Calculated properties

We ran r²SCAN on tetragonal Pd5AuSi [P4/mmm] and found that its palladium 4d occupation number per atom is 9.4, its mean energy of the filled palladium 4d states measured from the Fermi level is -2.75 eV, its gold 5d occupation number per atom is 9.7, its mean energy of the filled gold 5d states measured from the Fermi level is -4.11 eV, its silicon 3p occupation number per atom is 2.5 and its mean energy of the filled silicon 3p states measured from the Fermi level is -4.60 eV. We ran r2SCAN+rVV10 on Bi3AlTe6 [Cmc21] and found that its computed band gap E_g is 0.60 eV.